DFT results

r2SCAN+U predicts that Mg3Mn2O8 (magnesium manganese oxide) (space group Cmce) has a shear modulus of 68.7 GPa, a Young's modulus of 174 GPa, a Poisson ratio of 0.26, a density of 3.68 g/cm³, a hydrostatic bulk modulus of 121 GPa and a universal anisotropy index of 0.07.